Simulation summary

With r2SCAN, we obtain for GaBAs2 [R3m, No. 160] a cell volume V (hexagonal axes) of 217.7 Å³, a number of atoms in the cell of 12 and a volume per atom of 18.14 Å³.